First-principles data

Cu3InO3 (I4_132) by r²SCAN → magnetic moment per formula unit 0.00 μB
Be2C (Fm-3m) by HSE06 → magnetic moment per formula unit 0.00 μB